formula	space group	system	functional	remark	result	expt.
cubic ScAl₃(111) on top of monoclinic Ta₂O₅(100)	-	-	r2SCAN+rVV10	this method failed a lab check: work of separation	work of separation 1.36 J/m²	-
α-quartz germanium dioxide	P3₁21, no. 152	F-vacancy pair (FO–VO)	HSE06	-	binding energy (positive if they attract) (F_O(+1) + v_O(0) → F_O–v_O(+1)) 0.36 eV; binding energy (positive if they attract) (F_O(-1) + v_O(0) → F_O–v_O(-1)) 0.59 eV	-
Ca2Sb2O7	Imma	Sb vacancy, site 4d at 0.25 0.25 0.75	r2SCAN with HSE06 band edges	-	transition level above valence band (-1/-2) 2.17 eV; transition level below conduction band (-1/-2) 1.61 eV; transition level above valence band (-4/-5) 2.81 eV; transition level below conduction band (-4/-5) 0.97 eV	-
Gd6BiO12	R-3	-	r2SCAN	-	electrons per atom (filled shells, Gd 5d) 1.2; band centre from the Fermi level (filled shells, Gd 5d) -2.45 eV; electrons per atom (filled shells, Gd 4f) 7.0; band centre from the Fermi level (filled shells, Gd 4f) -2.32 eV; electrons per atom (filled shells, Bi 6s) 1.0; band centre from the Fermi level (filled shells, Bi 6s) -8.63 eV	-
MgAl₂Te₂Se₂	P1, no. 1	-	r2SCAN+rVV10	-	rms displacement along one axis at 0 K (Mg) 0.062 Å; rms displacement along one axis at 0 K (Al) 0.054 Å; rms displacement along one axis at 0 K (Te) 0.042 Å; rms displacement along one axis at 0 K (Se) 0.046 Å	-
HfPd5As	P4/mmm	-	r2SCAN	-	bulk modulus 169 GPa	-
Fdd2 Y3Ge5(010) on P-3m1 Ge2As2Te5(0001)	-	-	r2SCAN+rVV10 with HSE06 band edges	this method failed a lab check: a barrier's change between two metals on one substrate	electron barrier -0.0462 eV; hole barrier 0.498 eV	-
Ba₂MgAg	Cmcm, no. 63	-	r2SCAN	-	resistivity times mean free path along worst axis 23.6 ×10⁻¹⁶ Ω m²	-
Y₂Zr	C2/m, no. 12	-	r2SCAN	-	states at the Fermi level 0.85 per eV per atom	-
M'-yttrium tantalate	P2/c, no. 13	-	r2SCAN	-	density 7.53 g/cm³; energy above competing phases -67 meV/atom; cohesive energy 7.47 eV/atom	YTaO4 (M' monoclinic, P2/c): density 7.55 g/cm³ (lightly doped phosphor)
TlCdBr₂F	P2₁/m, no. 11	-	r2SCAN+rVV10	-	energy of formation -1.42 eV/atom	-
In8Sn	I4/mmm	(001) surface	r2SCAN	-	surface energy 0.34 J/m2	-
MnCdZn2	I4/mmm	-	LDA	-	net moment 0.00 μB/atom	-
NbVSn₄	I4/mcm, no. 140	-	r2SCAN	-	calculated band gap 0.00 eV	-
SiTe2	I-42d	-	PBEsol	doubtful: two programs disagree under PBEsol	mean linear thermal expansion coefficient at 300 K 8.030 10⁻⁶/K; mean Grüneisen parameter at 300 K 0.318	-
LaUCl₆	P6̄, no. 174	-	r2SCAN+U	-	energy above hull 0.0 meV/atom; density 4.58 g/cm³	-